Mn<sub>2</sub>GeO<sub>6</sub> [P-31m] was studied in HSE06, where its calculated band gap equals 3.01 eV.

BaRu on a-ZrO<sub>2</sub> was studied in r2SCAN (remark: a learned potential made the glass; this method failed a lab check: effective work function on HfO₂), where its effective work function equals 3.54 eV.

Within r²SCAN+DMFT at 600 K with a fixed double counting, Mn<sub>7</sub>Rh<sub>8</sub>P [Pm-3m] (double counting: fixed, kelvin: 600) is found to have a magnetic ions' share of the states at the poorer edge of the gap by DMFT, taken as 0 if there is no gap or a wide band sets it of 0.00 %.

BaAlGeF [P4/nmm] was studied in r2SCAN, where its unscreened plasma energy of free electrons equals 1.50 eV, its least unscreened plasma energy over polarisations equals 0.08 eV, its lowest plasmon equals 0.50 eV, its width of clear window above plasmon equals 0.06 eV, its sunlight absorbed by an opaque piece equals 68 % and its daylight through a 10 nm film equals 54 %.

NaSr<sub>2</sub>PuO<sub>6</sub> [P2<sub>1</sub>/c] was studied in r2SCAN, where its mean on site force constant (Na) equals 65 N/m, its mean on site force constant (Sr) equals 107 N/m, its mean on site force constant (Pu) equals 855 N/m and its mean on site force constant (O) equals 157 N/m.

Mg<sub>2</sub>IrGa<sub>3</sub> [R-3m] was studied in r2SCAN, where its nearest neighbours (Ir–Ga) equals 2.57 Å and its nearest neighbours (Mg–Ga) equals 2.96 Å.

Ge<sub>3</sub>Te<sub>4</sub> [R-3m] (temperature: 300) was studied in Boltzmann equation in the hybrid HSE06+D3 (remark: without scattering by electrons; metallic, and in good metals electrons carry most of the heat; the lattice part leaves out scattering by electrons, so may be too high), where its mean lattice thermal conductivity at 300 K by the Boltzmann equation in HSE06 equals 2.67 W/(m K), its lattice thermal conductivity in its worst direction at 300 K by the Boltzmann equation in HSE06 equals 1.37 W/(m K) and its ratio of the best direction's lattice thermal conductivity to the worst's at 300 K by the Boltzmann equation in HSE06 equals 2.42.

Within r²SCAN+rVV10, BaLaAuSe<sub>2</sub>S [Cmcm] is found to have a formation energy of -1.85 eV per atom.

KVO<sub>2</sub>F<sub>2</sub> [P2<sub>1</sub>/m] was studied in r²SCAN+SOC, where its valence spin splitting equals 0.00 meV, its valence spin splitting coefficient α equals 0.00 eV Å, its conduction spin splitting equals 0.00 meV and its conduction spin splitting coefficient α equals 0.00 eV Å.

MgCdSeS [Pmm2] was studied in HSE06, where its lowest optical phonon at the zone centre (negative if imaginary) equals 39.43 cm⁻¹.

Within r2SCAN, SrBi<sub>2</sub>O<sub>6</sub>(0001) [P-31m] (terminated by a half layer of Sr, with 3 O beneath) is found to have a surface energy of 0.74 J/m².

Within r2SCAN, Rb2KCdF6 [P21/c] is found to have a site moments (Cd) of 0.20 μB.